Hf9C8O2 (space group R-3m)
functional: r2SCAN+rVV10
magnetic moment per formula unit: 0.00 μB

C15 ZrFe2 (space group Fd-3m)
functional: GGA-PBEsol
magnetic moment: 2.92 μB/formula unit

HfZr2Al (space group P4/mmm)
functional: GGA-PBE
total magnetic moment: 0.00 μB/formula unit

GeTeO5 (space group C2/c)
functional: r²SCAN
total magnetic moment: 0.00 μB/formula unit

RbCr4O8 (space group I4/m)
functional: GGA-PBE
total magnetic moment: 9.00 μB per formula unit

U4SbPN4 (space group Cmmm)
functional: HISS
remark: another spin order may be lower
total spin moment: 6.0 μB per formula unit

Re3Fe (space group P6_3/mmc)
functional: PBEsol+SOC
remark: doubtful
net magnetic moment: 0.51 μB per formula unit

AlRuCl7 (space group P-1)
functional: r2SCAN+rVV10
net magnetic moment: 0.00 μB per formula unit